Q: What does r²SCAN+rVV10 give for C₁₃H₃₂Br₂N₂O₂ [P1]?
A: The electrons per atom (filled shells, C 2p) is 3.0, the band centre from the valence band top (filled shells, C 2p) is -4.81 eV, the electrons per atom (filled shells, H 1s) is 0.6, the band centre from the valence band top (filled shells, H 1s) is -5.17 eV, the electrons per atom (filled shells, O 2p) is 5.0 and the band centre from the valence band top (filled shells, O 2p) is -3.42 eV.

Q: What does r2SCAN meta-GGA give for Ca₂NPd [Cmcm]?
A: The electrons per atom (filled shells, Pd 4d) is 9.7, the band centre from the Fermi level (filled shells, Pd 4d) is -2.17 eV, the electrons per atom (filled shells, N 2p) is 4.8 and the band centre from the Fermi level (filled shells, N 2p) is -1.13 eV.

Task: estimate the r2SCAN meta-GGA result for Cu₂S₄SrTi [I222].
Answer: electrons per atom (filled shells, Cu 3d) 9.7, band centre from the valence band top (filled shells, Cu 3d) -2.58 eV, electrons per atom (filled shells, Ti 3d) 2.6, band centre from the valence band top (filled shells, Ti 3d) -3.65 eV, electrons per atom (filled shells, S 3p) 4.9 and band centre from the valence band top (filled shells, S 3p) -3.87 eV

Q: What does r2SCAN meta-GGA give for CaLaMg₁₇ [R3m]?
A: The electrons per atom (filled shells, La 5d) is 3.1, the band centre from the Fermi level (filled shells, La 5d) is -1.16 eV, the electrons per atom (filled shells, La 4f) is 0.1 and the band centre from the Fermi level (filled shells, La 4f) is -0.81 eV.